Formula, Symmetry, Functional, Lowest optical-branch frequency at the BZ center (negative for an imaginary mode) [cm-1]
InBAl₃N₅, R3m, PET-MAD-S 1.6 (machine-learned potential), 78.59